Simulation summary

| Crystal | Space group | System | Method | Electronic specific-heat coefficient γ [mJ/(mol K²)] | observed |
|---|---|---|---|---|---|
| α-Ti | P63/mmc | +0.5% biaxial strain in the (11-20) plane | PBEsol+DMFT | 2.722 | unstrained Ti (α, A3, P63/mmc): Sommerfeld coefficient = 3.3 mJ/(mol K²) |